Pd3PtSe8 (R-3m); r²SCAN+rVV10; exfoliation energy (E_exf) 20.9 meV/Å^2; exfoliation energy per atom 82 meV per atom; exfoliation energy for a more favorable stacking order 26.9 meV/Å^2
OsSbSe (P21/c); r2SCAN; electric field gradient (EFG) Vzz at antimony nuclei 41.2 ×10²¹ V/m²; EFG asymmetry parameter η at the Sb site 0.17; size of the Sb NMR quadrupolar coupling CQ 541 MHz; max. NQR freq. (Sb) 161 MHz; electric field gradient (EFG) Vzz at selenium nuclei 6.13 ×10²¹ V/m²; EFG asymmetry parameter η at the Se site 0.86
Sr7Ga16CrTe16Se16(10-1) surface (P2); r2SCAN; γ_surf 0.25 J m-2
SrAg2SnSeS3 (P1); r²SCAN+rVV10; phonon cut-off frequency ν_max 370 cm⁻¹; maximum ωLO(Γ) 370 cm⁻¹; average phonon frequency ⟨ω⟩ 147 cm⁻¹; TD derived from the average phonon frequency 283 K; maximum phonon gap 64 cm⁻¹; ZPE 27.4 meV per atom
La3Pt4Al2 (C2/m); r2SCAN; E_form -1.19 eV per atom
ZrVAs (I4/mmm); r2SCAN; L* (CIELAB colour) 79; colour parameter a* -1; CIELAB b* 2; chroma in the CIE L*a*b* colour space 2
Ce2PmSm3N6 (C2/m); r2SCAN; E_form -1.73 eV per atom
AgCdTeI (P3m1); r²SCAN+rVV10; G 9 GPa; elastic modulus (E) 24 GPa